r2SCAN+rVV10 predicts that LaNpSe4Tl2 (space group P2/m, #10) has a principal EFG component V_zz at the La site of 3.96 ×10²¹ V/m², a (V_xx − V_yy)/V_zz at the La site of 0.26, a La quadrupolar coupling constant C_Q (absolute value) of 19.7 MHz and a highest La NQR frequency of 4.20 MHz.

r2SCAN+rVV10 gives SSb4Sc5 (space group R-3m, #166) a Wulff-averaged surface energy of 0.72 J/m2, an equilibrium crystal shape (ECS) flatness of 1, a particle elongation (Gibbs–Wulff construction) of 1.01, an equilibrium crystal shape (ECS) sphericity Ψ of 0.82 and a formation energy ΔE_f for a 5 nm crystallite of -1.141 eV per atom.

r2SCAN+rVV10 gives C12H26Cl2N2O4Pd (space group P-1, #2) an elastic constant C24 of -1.6 GPa, an elastic constant C25 of 1.4 GPa, an elastic constant C26 of 0.6 GPa, an elastic constant C34 of -2.0 GPa, an elastic constant C35 of -3.8 GPa and an elastic constant C36 of -0.1 GPa.

r2SCAN predicts that Mo4N6V (space group P6_322, #182) has a formation energy of -0.65 eV per atom.

MACE-MPA-0 (machine-learned potential) gives HgMg4O6Zn (space group C2/m, #12) a Voigt–Reuss–Hill shear modulus of 61.73 GPa, a Young's modulus (Voigt–Reuss–Hill average) of 161.2 GPa, a highest zone-center phonon frequency of the computed cell of 537.8 1/cm, a VRH Poisson's ratio of 0.306, a longitudinal wave speed c_L in a polycrystal of 6.080 km s⁻¹ and a transverse elastic wave velocity in the polycrystal of 3.217 km s⁻¹.

r2SCAN predicts that Au2Pd2Zn5 (space group P-1, #2) has a spectral reflectance R(λ) at 450 nm of 51 %, a spectral reflectance R(λ) at 550 nm of 63 %, a spectral reflectance R(λ) at 633 nm of 74 % and a spectral reflectance R(λ) at 650 nm of 75 %.

r2SCAN+rVV10 gives amorphous silicon boron oxynitride (B/(Si+B) = 0.38, N/(N+O) = 0.54) (remark: a learned potential made the glass) a mass density (ρ) of 2.467 g/cc, a modulus of elasticity in tension of 124.430 GPa, a mean cation coordination number of 3.587, an average bond length of 1.613 angstrom and a ΔE_form of -1.735 eV per atom.

r2SCAN gives BiO6RuSr2 (space group C2/m, #12) (remark: has imaginary modes) a largest imaginary phonon frequency of -76 1/cm and an ω_max of 703 1/cm.

r2SCAN gives TiPtGa2 (space group P4/mmm) an elastic shear modulus of 62.8 GPa, a modulus of elasticity in tension of 166 GPa, a Poisson's ratio σ of 0.32, a calculated density of 10.5 g/cc, a bulk modulus of 158 GPa and a Ranganathan–Ostoja-Starzewski anisotropy index of 0.15.

r2SCAN predicts that La2Pd4Ge3Bi (space group P-4m2) has an electron occupation of the 5d subshell per lanthanum atom of 2.0, a centre of gravity of the occupied La 5d states with respect to the Fermi energy of -2.38 eV, an electron occupation of the 4f subshell per lanthanum atom of 0.2, a centre of gravity of the occupied La 4f states with respect to the Fermi energy of -1.94 eV, an electron occupation of the 4d subshell per palladium atom of 9.2 and a centre of gravity of the occupied Pd 4d states with respect to the Fermi energy of -3.45 eV.

HSE06 predicts that the (11-20) surface of CoNi2Zn (space group R-3m) (6.3 Å film) (remark: doubtful: it includes the strain energy of another functional's geometry) has a surface energy per unit area of 1.28 J/m2.

r2SCAN gives Mg2ZnMoN4 (space group I-42m) (at 600 K) a phonon thermal conductivity in the a direction inside one 100 nm grain of 8.2 W/m·K, a lattice thermal conductivity along the b axis within a single 100 nm grain of 8.2 W/m·K and a lattice contribution to the thermal conductivity along c within one grain of size 100 nm of 5.7 W/m·K.